Ca2Pt8Si (calcium platinum silicide) (space group Amm2) was studied in r²SCAN, where its average Bader volume of Ca equals 13.0 Å³, its average Bader volume of Pt equals 20.7 Å³ and its average Bader volume of Si equals 8.3 Å³.
Within r²SCAN, Sc5TaN6 (space group C2/m) is found to have an average Bader volume of Sc of 8.7 Å³, an average Bader volume of Ta of 10.6 Å³ and an average Bader volume of N of 13.2 Å³.
NiCoGeO4 (space group P4122) was studied in r²SCAN+U, where its average Bader volume of Ni equals 8.7 Å³, its average Bader volume of Co equals 11.2 Å³, its average Bader volume of Ge equals 6.1 Å³ and its average Bader volume of O equals 11.5 Å³.
Within r²SCAN, Ag2GaBSe4 (space group I-4) is found to have an average Bader volume of Ag of 22.4 Å³, an average Bader volume of Ga of 14.7 Å³, an average Bader volume of B of 6.9 Å³ and an average Bader volume of Se of 27.3 Å³.
NaAcOBr2 (space group P4/nmm) was studied in r²SCAN+rVV10, where its average Bader volume of Na equals 9.6 Å³, its average Bader volume of Ac equals 22.9 Å³, its average Bader volume of O equals 13.7 Å³ and its average Bader volume of Br equals 39.2 Å³.
Within r²SCAN+rVV10, thorium tritelluride (space group P2_1/m) is found to have an average Bader volume of Th of 23.1 Å³ and an average Bader volume of Te of 39.9 Å³.